{"formula": "NbIrCo2", "sg": "Amm2", "case": "-1% uniaxial strain along [010]", "xc": "GGA-PBEsol", "volume [Å³/atom]": 13}
{"formula": "Pd3GeBi2", "sg": "Cmc21, No. 36", "xc": "r2SCAN meta-GGA", "reflectance (450 nm) [%]": 59, "reflectance (550 nm) [%]": 61, "reflectance (633 nm) [%]": 62, "reflectance (650 nm) [%]": 63}
{"formula": "GaIn2F5", "sg": "C2/c, No. 15", "xc": "r2SCAN meta-GGA", "r2SCAN gap without the coupling [eV]": 2.46}
{"formula": "HfSiO4", "sg": "I41/amd, No. 141", "case": "Y_Hf-Al_Si", "xc": "PBE0", "metastable transition level above valence band (0/-1) [eV]": 0.82}
{"formula": "CuPd2Sc4", "sg": "R-3m, No. 166", "xc": "r2SCAN meta-GGA", "calculated band gap [eV]": 0.0}
{"formula": "Cu3IrH6", "sg": "Im-3m, No. 229", "xc": "r2SCAN+rVV10", "volume [Å³/atom]": 11}
{"formula": "a-Al0.56Si0.3P0.14Ox", "xc": "r2SCAN+rVV10", "remark": "a learned potential made the glass; the cells have voids", "Cahill-Pohl minimum thermal conductivity at 300 K [W/(m K)]": 1.2, "Cahill-Pohl minimum thermal conductivity at high temperature [W/(m K)]": 1.4, "longitudinal speed of sound [km/s]": 6.45, "transverse speed of sound [km/s]": 3.73}
{"formula": "ZnNaKO2", "sg": "C2/c, No. 15", "xc": "SevenNet-0 (machine-learned potential)", "lowest optical phonon at the zone centre (negative if imaginary) [cm⁻¹]": 57.03}
{"formula": "TiTa2C2", "sg": "C2/c", "case": "(110) surface, 8.8 Å film", "xc": "HSE06 hybrid DFT", "density of states within about 0.2 eV of the Fermi level [states/eV per atom]": 0.311}
{"formula": "VFeF6", "sg": "Fm-3m, No. 225", "xc": "PET-OMat-S (machine-learned potential)", "remark": "not the ground state", "lowest optical phonon at the zone centre (negative if imaginary) [cm⁻¹]": -57.84}
{"formula": "Ga4Ag4Mg", "sg": "C2/m, No. 12", "xc": "r2SCAN meta-GGA", "volume [Å³/atom]": 18}
{"formula": "NiScS2", "sg": "P3m1", "xc": "r2SCAN meta-GGA", "mean Bader charge (Ni) [e]": 0.47, "mean Bader charge (Sc) [e]": 1.79, "mean Bader charge (S) [e]": -1.13}
{"formula": "C2/m MgV2O6(001) on F-43m AlAs(110)", "xc": "r2SCAN+rVV10", "work of separation [J/m²]": 0.789, "shortest distance across [Å]": 1.77, "interface dipole [eV]": -0.638}
{"formula": "GeRuS", "sg": "Pmn21", "case": "at 600 K", "xc": "r2SCAN meta-GGA", "frequency below which heat is carried (50%) [cm-1]": 77, "frequency below which heat is carried (90%) [cm-1]": 124}
{"formula": "TaDyO4", "sg": "C2/c, No. 15", "case": "600 K", "xc": "r2SCAN meta-GGA", "frequency below which heat is carried in 100 nm grains (50%) [cm-1]": 83, "frequency below which heat is carried in 100 nm grains (90%) [cm-1]": 412}
{"formula": "MnPd2Cu", "sg": "P4/mmm", "xc": "r2SCAN meta-GGA", "interband ε2 (0.5 eV)": 5.6, "interband ε2 (0.75 eV)": 6.0, "interband ε2 (1 eV)": 10, "interband ε2 (1.25 eV)": 16, "interband ε2 (1.5 eV)": 24, "interband ε2 (2 eV)": 29}
{"formula": "CrB-type NiB", "case": "+6.75% shear deformation between [100] and [010]", "xc": "GGA-PBEsol", "density of states within about 0.2 eV of the Fermi level [states/eV per atom]": 0.294, "mean Fermi velocity [10⁵ m/s]": 4.557, "energy relative to the unstrained cell [meV/atom]": 15.62, "shear stress [GPa]": 9.468}
{"formula": "CuTa", "sg": "P4/nmm, No. 129", "xc": "HSE03", "calculated band gap [eV]": 0.0}
{"formula": "C7H7Cl5Ru", "sg": "P-1", "xc": "r2SCAN+rVV10", "calculated least direct gap [eV]": 2.37}
{"formula": "ScCoBC", "sg": "Pmm2", "case": "2 + 2 superlattice", "xc": "HSE06 hybrid DFT", "density of states within about 0.4 eV of the Fermi level [states/eV per atom]": 0.323}
{"formula": "Fe2TiO5", "sg": "Cmc21", "xc": "r2SCAN+U", "net moment [μB/atom]": 0.0}
{"formula": "Li2Fe2O9P2F", "sg": "P1, No. 1", "xc": "r2SCAN+U", "energy above hull [meV/atom]": 56, "density [g/cm³]": 3.41}
{"formula": "Ga4CdP4S", "sg": "R3m, No. 160", "case": "In_Cd, under the most favorable growth conditions for the defect", "xc": "r2SCAN with HSE06 band edges", "remark": "further charges may be stable", "formation energy with Fermi level at valence band top (charge +1) [eV]": -0.92, "formation energy with Fermi level at valence band top (charge -1) [eV]": 3.03}
{"formula": "Ba4NaSb3O12", "sg": "Im-3m, No. 229", "xc": "r2SCAN meta-GGA", "isochoric specific heat at 298 K [J/(g K)]": 0.361}
{"formula": "Mg3SeS2", "sg": "Immm, No. 71", "xc": "r2SCAN meta-GGA", "rms displacement along one axis at 0 K (Mg) [Å]": 0.060, "rms displacement along one axis at 0 K (Se) [Å]": 0.041, "rms displacement along one axis at 0 K (S) [Å]": 0.051}
{"formula": "Ti4V3Mn5", "sg": "Amm2", "xc": "r2SCAN meta-GGA", "mean Bader charge (Ti) [e]": 1.17, "mean Bader charge (V) [e]": -0.01, "mean Bader charge (Mn) [e]": -0.93}
{"formula": "HgIn2Se4", "sg": "I-4", "xc": "derived from perturbation theory for the dielectric response (r2SCAN)", "largest principal refractive index": 2.79, "mean Born charge of In [e]": 2.86}
{"formula": "Na2CsI3", "sg": "Immm, No. 71", "xc": "HSE06 hybrid DFT", "calculated least direct gap [eV]": 4.60, "calculated band gap with spin-orbit coupling [eV]": 4.32, "calculated least direct gap with spin-orbit coupling [eV]": 4.32}
{"formula": "Ga7MgCa2", "sg": "P-4m2, No. 115", "xc": "r2SCAN meta-GGA", "mean Bader charge (Ca) [e]": 1.40, "mean Bader charge (Mg) [e]": 1.50, "mean Bader charge (Ga) [e]": -0.61}
{"formula": "MnCa2O4", "sg": "I4/mmm, No. 139", "xc": "PBEsol+DMFT at 600 K", "magnetic ions' share of the states at the poorer edge of the gap by DMFT, taken as 0 if there is no gap or a wide band sets it [%]": 62}
{"formula": "YVO4", "sg": "I41/amd", "case": "Ca substituting for V, 1 in 6", "xc": "GGA-PBEsol", "remark": "doubtful: the cell isn't fully relaxed", "net spin moment of the cell [μB]": 1.001, "largest spin moment on one atom [μB]": 0.521}
{"formula": "InHgI", "sg": "F-43m, No. 216", "xc": "RPA@r2SCAN", "energy of formation [eV/atom]": -0.3}